First-principles data

Task: estimate the r²SCAN+rVV10 result for monoclinic CsC<sub>6</sub>HO<sub>4</sub>Cl<sub>2</sub>·2H<sub>2</sub>O (P2<sub>1</sub>/c).
Answer: bulk over shear modulus 2.30, longitudinal sound speed 3.54 km/s, transverse sound speed 1.86 km/s, mean sound speed 2.08 km/s, Debye temperature 268 K and minimum lattice thermal conductivity 0.76 W/(m K)

Q: What does DFT-r2SCAN give for Ca2GeS4 (P21)?
A: The energy above hull is 58 meV/atom, the cohesive energy is 4.39 eV/atom and the density is 2.89 g/cm³.
Measurements on Ca2GeS4 (orthorhombic, Pnma) find a density of 2.66 g/cm³ (calculated from X-ray cell).

Q: What does DFT-PBEsol give for GeSnC (Fdd2)?
A: The volume is 18.3 Å³/atom.

Q: What does PBEsol+D3(BJ) give for C6H5N3OS (P21)?
A: The calculated smallest direct gap is 2.357 eV.

Task: estimate the r²SCAN+rVV10 result for the (11-20) surface of CdZnTe2 (P3m1) (ending in CdZnTe2 over CdZnTe2).
Answer: tensile surface stress averaged over directions 0.4 N/m

Task: estimate the r²SCAN+rVV10 with HSE06 band edges result for a vacant Mg site in orthorhombic MgCd<sub>3</sub>Te<sub>4</sub> (Amm2) (in the growth that favours it most) (remark: further charges may be stable).
Answer: formation energy with Fermi level in mid gap 1.26 eV

Task: estimate the DFT-r2SCAN result for VMnAs (P4/nmm).
Answer: elastic constant (C11) 136 GPa, elastic constant (C12) 115 GPa, elastic constant (C13) 59.3 GPa, elastic constant (C33) 281 GPa, elastic constant (C44) 56.1 GPa and elastic constant (C66) 92.4 GPa

Q: What does r²SCAN+rVV10 give for FrGdMnSe3 (Cmcm)?
A: The electron density of states mass is 3.7 m_e, the effective density of conduction states at 300 K is 1.8e+20 per cm³, the distance to the next conduction band of its spin is 0.02 eV, the hole mass is 3.8 m_e, the hole density of states mass is 6.8 m_e and the effective density of valence states at 300 K is 4.4e+20 per cm³.

Task: estimate the DFT-HSE06 result for tetragonal Sr<sub>2</sub>IrN (I-42d).
Answer: calculated band gap 0.00 eV

Q: What does r²SCAN+SOC give for electrons in LiNbO3-type ZnTiO3 (R3c)?
A: The Seebeck coefficient at 900 K (doping 1e+18 per cm³) is -898 μV/K, the Seebeck coefficient at 900 K (doping 1e+19 per cm³) is -700 μV/K, the Seebeck coefficient at 900 K (doping 1e+20 per cm³) is -501 μV/K and the Seebeck coefficient at 900 K (doping 1e+21 per cm³) is -302 μV/K.

Task: estimate the r²SCAN+rVV10 result for rhombohedral C<sub>3</sub>H (R-3m).
Answer: density 2.55 g/cm³, energy above competing phases 59 meV/atom and cohesive energy 6.39 eV/atom

Task: estimate the r²SCAN+rVV10 result for monoclinic Sr<sub>2</sub>CuCl<sub>6</sub> (P2<sub>1</sub>/c) (at 300 K).
Answer: lattice thermal conductivity within one 100 nm grain (a) 0.82 W/(m K), lattice thermal conductivity within one 100 nm grain (b) 0.79 W/(m K) and lattice thermal conductivity within one 100 nm grain (c) 0.84 W/(m K)

Task: estimate the r²SCAN+rVV10 result for rutile-type CaBr2 (P42/mnm).
Answer: mean electron effective mass 0.84 m_e

Q: What does DFT-r2SCAN give for rhombohedral Mg<sub>2</sub>Ag<sub>4</sub>In<sub>3</sub> (R-3m)?
A: The absorption of a small sphere in water (400 to 700 nm) is 10 μm²/μm³ and the absorption of a small sphere in water (700 to 1350 nm) is 4.4 μm²/μm³.

Q: What does r²SCAN with HSE06 band edges give for a vacant Mg site in orthorhombic MgSe<sub>2</sub>O<sub>5</sub> (Pbcn)?
A: The unpaired electrons (charge +2) is 2, the unpaired electrons (charge -1) is 1 and the unpaired electrons (charge -2) is 0.00.

Task: estimate the r²SCAN+rVV10 result for rhombohedral TlBiTe<sub>2</sub> (R-3m).
Answer: mean Bader charge (Tl) 0.45 e, mean Bader charge (Bi) 0.82 e and mean Bader charge (Te) -0.63 e

Task: estimate the DFT-r2SCAN result for trigonal Sc<sub>2</sub>HfIr<sub>2</sub> (P-3m1).
Answer: field gradient Vzz (Sc) -2.58 ×10²¹ V/m², field gradient's asymmetry (Sc) 0.00, quadrupole coupling size (Sc) 13.7 MHz, highest NQR line (Sc) 2.94 MHz and field gradient's asymmetry (Hf) 0.00

Q: What does DFT-PBEsol give for a neutral vacant P site in tetragonal AcZn<sub>2</sub>PN<sub>4</sub> (I-42m) (32-atom cell, from the pure elements)?
A: The formation energy is 12.01 eV.

Q: What does r²SCAN with HSE06 band edges give for a Tm dopant on a Cd site in monoclinic CdGeAsP (Cc) (remark: further charges may be stable; 4f levels left out)?
A: The transition level above valence band (+1/0) is 1.02 eV and the transition level below conduction band (+1/0) is 0.01 eV.

Task: estimate the DFT-r2SCAN result for cubic LiEu<sub>4</sub>B<sub>3</sub>N<sub>6</sub> (Im-3m).
Answer: bulk over shear modulus 1.95, longitudinal sound speed 4.73 km/s, transverse sound speed 2.61 km/s, mean sound speed 2.91 km/s, Debye temperature 359 K and minimum lattice thermal conductivity 0.95 W/(m K)

Q: What does DFT-r2SCAN give for orthorhombic NdAsS (Pnma)?
A: The volume is 22.8 Å³/atom.

Task: estimate the DFT-PBEsol result for tetragonal LaCuAuGe<sub>2</sub> (I-4m2).
Answer: elastic constant C33 172.8 GPa, elastic constant C44 35.65 GPa, Drude plasma energy (mean over directions) 4.545 eV, Drude plasma energy (in the basal plane) 4.586 eV, Drude plasma energy (along c) 4.461 eV and resistivity times mean free path, ρλ (mean over directions) 17.79 10⁻¹⁶ Ω m²

Q: What does DFT-HSE06 give for PbHg4Se2Te3 (I-4m2)?
A: The calculated smallest direct gap is 0.497 eV.

Task: estimate the DFT-r2SCAN result for orthorhombic LaAuSn<sub>2</sub> (Immm).
Answer: mean Bader basin volume (La) 24.7 Å³, mean Bader basin volume (Au) 26.6 Å³ and mean Bader basin volume (Sn) 27.1 Å³